Calculated properties

Compound & Space group & Method & Remark & Net magnetic moment [μB per formula unit] \\
\hline
Co$_3$PdNi & Cmcm & DFT-LDA & another spin order may be lower & 5.83 \\
Ca$_5$Co$_2$N$_6$ & C2/c & r2SCAN meta-GGA & - & 0.00 \\
MoO3 & C2 & r2SCAN meta-GGA & - & 0.00 \\
CeTbSe$_3$ & R3c & r2SCAN meta-GGA & 4f moments left out & 0.00 \\
NaNiH3 & Pm-3m & r2SCAN meta-GGA & - & 0.00 \\
A15 Nb3Pb & Pm-3n & revTPSS & - & 0.00 \\
TiNb$_3$S$_8$ & R3m & HSE06+D3(BJ) & another spin order may be lower & 3.00 \\
Hg$_3$Al$_2$Te$_6$ & C2 & r2SCAN+rVV10 & - & 0.00 \\
C15b ZrNi$_5$ & - & B3LYP & - & 2.00 \\
Zn3MoO6 & Pa-3 & r2SCAN meta-GGA & - & 0.00 \\
Ca(OH)Cl & P6$_3$mc & r2SCAN meta-GGA & - & 0.00 \\
Mn2RhGeO6 & R3 & r2SCAN+U & - & 9.0 \\
RbMoBr6 & R-3m & r2SCAN+rVV10 & - & 1.00 \\
Ba$_2$AuBi & Fm$\bar{3}$m & r2SCAN+rVV10 & - & 0.00 \\
ZrSCl & Pmmn & r2SCAN meta-GGA & - & 0.00 \\
Ba$_3$CrTe$_5$ & P6$_3$/mcm & r2SCAN meta-GGA & - & 0.00 \\
Mn$_4$Ni$_{15}$Pd & P4/mmm & r2SCAN meta-GGA & - & 25.14 \\
LaMgCo & P-62m & r2SCAN meta-GGA & - & 0.00 \\
K$_3$NbTeS$_3$ & P1 & r2SCAN+rVV10 & - & 0.00 \\
AgCuF$_3$ & I4/mmm & r2SCAN meta-GGA & - & 0.00 \\
Sm2VO4(PO4) & C2/m & r2SCAN meta-GGA & 4f moments left out & 0.00 \\
AgCuZnSiTe$_4$ & I$\bar{4}$ & r2SCAN meta-GGA & - & 0.00 \\
ZnNiO$_2$ & R$\bar{3}$m & r2SCAN+U & - & 0.00 \\
Zn$_2$AlO$_2$(AsO$_4$) & Pmn2$_1$ & r2SCAN+rVV10 & - & 0.00 \\
Gd2Cu2S5 & P42/m & GGA-PBEsol & another spin order may be lower & 13.77 \\
Na$_3$FeTi$_7$O$_{17}$ & Cm & PBE+U & another spin order may be lower & 5.01 \\
Mn$_2$NiAl$_3$ & P4/mmm & r2SCAN meta-GGA & other calculations of this phase find no net moment & 5.38 \\
Na$_2$LiCr$_6$O$_{13}$ & C2/m & r2SCAN meta-GGA & another spin order may be lower & 13.00 \\
Y$_3$PdO & Pnma & r2SCAN meta-GGA & - & 0.00 \\
LuAcO$_3$ & Pnma & r2SCAN meta-GGA & - & 0.00 \\
Mg$_4$Ni$_3$O$_8$ & I4/mmm & r2SCAN+U & - & 0.00 \\
Co$_2$Cu$_4$Al & R3m & HSE06 hybrid DFT & another spin order may be lower & 3.74 \\